Simulation summary

Compound & Symmetry & Method & Result \\
\hline
K$_2$PdP$_2$ (potassium palladium phosphide) & Cmcm, No. 63 & r2SCAN+rVV10 & unit cell volume (20 atoms) 514.0 Å³ \\
La6Al2Ge & P-62m & r2SCAN & unit cell volume (9 atoms) 285.9 Å³; volume per atom 31.77 Å³ \\